When calcium lutetium silver telluride (CaLuAgTe3) (#160) is calculated with r2SCAN+rVV10, the total spin moment per formula unit is 0.00 μB.
When SrRh2O6 (P-31m) is calculated with r2SCAN-L (remark: other calculations of this phase find no net moment), the net moment is 3.94 μB/formula unit.
When strontium calcium oxide (SrCa3O4) (#221) is calculated with r2SCAN+rVV10, the total magnetic moment is 0.00 μB per formula unit.
We ran AM05 on the Rh-Co-Pt compound RhCo6Pt (#187) and found that its magnetic moment is 11.25 μB per formula unit.